First-principles data

compound	space group	functional	S_vib at 50 K [J/(mol K)]	S_vib at 100 K [J/(mol K)]	S_vib at 200 K [J/(mol K)]	S_vib at 298 K [J/(mol K)]	S_vib at 600 K [J/(mol K)]	S_vib at 1000 K [J/(mol K)]
Ca3Ni2O7	Cmc2_1	r2SCAN+U	10	47	145	232	416	564
AgScS2	P-3m1	DFT (r2SCAN)	23.2	53.2	104.0	139.2	206.4	256.4
Ge4TeSe3	R3m	r2SCAN+rVV10	52.0	139.2	260.0	336.0	473.6	575.2
C8H10MnN12	P-1	r2SCAN+rVV10	40	118	257	372	663	955
cubic CsK2Sb	-	r2SCAN+rVV10	50.4	104.4	169.2	208.4	277.6	328.4
SbO2F	C2/c	DFT (r2SCAN)	3.6	16.8	48.4	76.0	135.2	183.6
tetragonal LiIO3	-	DFT (r2SCAN)	15.0	38.5	80.0	114.0	187.5	248.0
Mg3MnTe4	P-4m2	r2SCAN+rVV10	60.0	132.8	241.6	314.4	449.6	550.4
MnInVF6	C2	r2SCAN+U	46.8	105.3	203.4	276.3	421.2	533.7
B2 ZrCo	-	DFT (r2SCAN)	4.4	19.8	47.0	65.4	99.2	124.6
MgInAlS4	I-4	DFT (r2SCAN)	21.0	60.9	135.1	191.8	305.2	392.0
orthorhombic Lu2W3O12	-	DFT (r2SCAN)	66	160	318	437	685	889
SrFe2O4	P2_1/m	r2SCAN+U	6.3	29.4	86.8	137.9	245.7	331.8
Mg3Ti2O7	Cmc2_1	DFT (r2SCAN)	6	34	115	193	371	516
K4CdCl6	R-3c	r2SCAN+rVV10	60	173	334	439	627	767
Cs2Rb2ZnBi2	R-3m	r2SCAN+rVV10	129.5	233.1	347.9	416.5	537.6	626.5